First-principles data

At the r2SCAN+U level, CuFe2F8·2H2O [C2/c] shows a first-neighbor distance r(O–H) of 0.98 angstrom, a first-neighbor distance r(H–F) of 1.75 angstrom, a first-neighbor distance r(Cu–F) of 1.89 angstrom and a first-neighbor distance r(Fe–F) of 1.91 angstrom.
At the r2SCAN+U level, Co2LaO6Y [No. 26] shows a first-neighbor distance r(Co–O) of 1.89 angstrom, a first-neighbor distance r(Y–O) of 2.27 angstrom and a first-neighbor distance r(La–O) of 2.37 angstrom.
According to r2SCAN, Ca2GaPt2Sn3 [No. 8] has a first-neighbor distance r(Pt–Ga) of 2.64 angstrom, a first-neighbor distance r(Pt–Sn) of 2.73 angstrom and a first-neighbor distance r(Ca–Pt) of 2.97 angstrom.
At the r2SCAN+U+rVV10 level, Br5ClCs2Mo [No. 42] shows a first-neighbor distance r(Mo–Cl) of 2.38 angstrom, a first-neighbor distance r(Mo–Br) of 2.55 angstrom and a first-neighbor distance r(Cs–Br) of 3.69 angstrom.
According to r2SCAN, Cu15SiZn4 [No. 123] has a nearest-neighbour spacing d(Cu–Cu) of 2.51 angstrom, a first-neighbor distance r(Cu–Si) of 2.51 angstrom and a first-neighbor distance r(Cu–Zn) of 2.56 angstrom.
At the r2SCAN level, Hf4CoGe [P4/mcc] shows a first-neighbor distance r(Hf–Co) of 2.67 angstrom and a nearest-neighbour spacing d(Ge–Ge) of 2.69 angstrom.
At the r2SCAN+rVV10 level, C12H14Cl2O4 [No. 15] shows a first-neighbor distance r(C–H) of 1.09 angstrom, a first-neighbor distance r(C–O) of 1.22 angstrom, a nearest-neighbour spacing d(C–C) of 1.36 angstrom and a first-neighbor distance r(C–Cl) of 1.72 angstrom.
According to r2SCAN+rVV10, Cs2LiBaBr5 [Cmc21] has a first-neighbor distance r(Li–Br) of 2.44 angstrom, a first-neighbor distance r(Ba–Br) of 3.13 angstrom and a first-neighbor distance r(Cs–Br) of 3.53 angstrom.
At the r2SCAN level, TaVMo2B4 [Amm2] shows a nearest-neighbour spacing d(B–B) of 1.79 angstrom, a first-neighbor distance r(V–B) of 2.28 angstrom, a first-neighbor distance r(Mo–B) of 2.31 angstrom and a first-neighbor distance r(Ta–B) of 2.34 angstrom.
At the r2SCAN level, Cu2La3Sn3 [No. 63] shows a first-neighbor distance r(Cu–Sn) of 2.67 angstrom, a first-neighbor distance r(La–Sn) of 3.27 angstrom and a first-neighbor distance r(La–Cu) of 3.29 angstrom.
According to r2SCAN+rVV10, Ge2SeI2 [R-3m] has a first-neighbor distance r(Ge–Se) of 2.83 angstrom and a first-neighbor distance r(Ge–I) of 2.99 angstrom.
According to r2SCAN, AlGaMg4 [No. 38] has a nearest-neighbour spacing d(Mg–Mg) of 2.96 angstrom, a first-neighbor distance r(Mg–Ga) of 2.97 angstrom and a first-neighbor distance r(Mg–Al) of 2.98 angstrom.